DFT results

## MgGa2Te4 (R-3m)
DFT (r2SCAN) results
remark: doubtful: it includes the strain energy of another functional's geometry
formation energy per atom: -0.6 eV/atom

## ScInIrO6 (P-31c), temperature: 300 K
DFT (r2SCAN) results
a-axis κ_ph within one 100 nm crystallite: 5.7 W/mK
κ_L along b in a single 100 nm grain: 5.7 W/mK
κ_L ∥ c (within one 100 nm grain): 5.1 W/mK